Calculated properties

Formula	Space group	Theory	Result
AcMgGeCl	#166	r2SCAN+rVV10 shifted to the HSE06 gap	real part of the refractive index at 589 nm with the electric field perpendicular to c 4.44; refractive index along the c axis at 589 nm 4.39
Li2Tl3MoF9	P-3m1	r2SCAN+U	total magnetic moment per atom 0.13 Bohr magnetons per atom
SrAg2GeS4	#23	derived from a search for surface states (r2SCAN+rVV10)	surface band gap as a percentage of the bulk gap at the semi-local level 100 %
ZrTaO4	P21/c	r²SCAN	elastic constant C46 -57.7 GPa